DFT results

Q: What does HSE06 give for NH4At (Imm2) (-1% biaxial strain in the (001) plane)?
A: The computed smallest direct gap is 3.910 eV.

Task: estimate the vdW-DF-cx result for monoclinic ScInC3N6 (Cm) (on the lattice of YScC3N6).
Answer: computed smallest direct gap 1.735 eV